When a Zn_Cu center in tetragonal La3Cu4Al4 [I-42m, no. 121] (1 in 12) is calculated with HSE, the density of states within about 0.4 eV of the Fermi energy is 0.396 states/eV per atom.
When tetragonal CaRuFeP2 [I-4m2, no. 119] is calculated with HSE12s, the density of states within about 0.4 eV of the Fermi energy is 0.268 states/eV per atom.
When tetragonal Ti4Fe5Al [P4/mmm, no. 123] is calculated with HSE, the density of states within about 0.4 eV of the Fermi energy is 0.214 states/eV per atom.
We ran DFT-LDA on CuInSn [P42/mmc] and found that its density of states within about 0.4 eV of the Fermi energy is 0.348 states/eV per atom.
We ran r²SCAN on a Pb_Zr center in hexagonal Zr3O [P6_322, no. 182] (1 in 18) and found that its density of states within about 0.4 eV of the Fermi energy is 0.630 states/eV per atom.
When a Zn_V⁰ center in tetragonal V2Ir3Zn [P4/mmm, no. 123] (24-atom cell) is calculated with r2SCAN+SOC, the density of states within about 0.4 eV of the Fermi energy is 0.704 states/eV per atom.
When a B_C center in rhombohedral Sn2Si7C [R3m, no. 160] (1 in 4) is calculated with N12, the density of states within about 0.4 eV of the Fermi energy is 0.081 states/eV per atom.
We ran r²SCAN on tetragonal Sc6Ir3RuTl2 [I4mm, no. 107] and found that its density of states within about 0.4 eV of the Fermi energy is 0.368 states/eV per atom, its max. Γ phonon freq. (computed cell) is 320.9 cm-1 and its excess enthalpy over a mechanical mixture of P4/mmm Sc3Ru2Tl and P4/mmm Sc3Ir2Tl is -11.10 meV/atom.
When orthorhombic Tl3InCu2Cl4Br4 [Amm2, no. 38] is calculated with r²SCAN, the density of states within about 0.4 eV of the Fermi energy is 0.396 states/eV per atom.
When Au substituting for Cu in CeCu2In [Fm-3m] (1 in 16) is calculated with HSE, the density of states within about 0.4 eV of the Fermi energy is 0.303 states/eV per atom.
When a Sc_Te⁰ center (site 1 of 3) in triclinic Sc5SiTe5 [P-1, no. 2] (33-atom cell) is calculated with HSE, the density of states within about 0.4 eV of the Fermi energy is 0.376 states/eV per atom.
We ran HSE on orthorhombic W3S8O [Cmmm, no. 65] (at 6 GPa) and found that its density of states within about 0.4 eV of the Fermi energy is 0.347 states/eV per atom.
When a P_Sb center (4-fold site) in orthorhombic BaPdZnSb2 [Cmme, no. 67] (1 in 12) is calculated with HSE, the density of states within about 0.4 eV of the Fermi energy is 0.228 states/eV per atom.
When tetragonal LaMn2GeSi [I4mm, no. 107] (no spin) is calculated with mBEEF, the density of states within about 0.4 eV of the Fermi energy is 1.218 states/eV per atom.
We ran HSE on Pd2AgTe4 [Fd-3m] and found that its density of states within about 0.4 eV of the Fermi energy is 0.457 states/eV per atom.
When Hf2SnPtSe8 [P2/m] (-1.2% uniaxial strain along [100]) is calculated with rVV10, the density of states within about 0.4 eV of the Fermi energy is 0.283 states/eV per atom, the strain energy is 0.792 meV/atom and the σ_uniaxial (tensile > 0) is -0.806 GPa.